Calculated properties

[r2SCAN+rVV10] Ca2CuSbTe (P6_3/mmc), neutral missing Cu atom (V_Cu), under copper-rich conditions: defect formation energy = -0.05 eV
[r²SCAN] Y8CGe3Te4 (R-3m), neutral missing Te atom (V_Te) (site 2 of 2), 32-atom cell, μi = μi(pure element): defect formation energy = 3.92 eV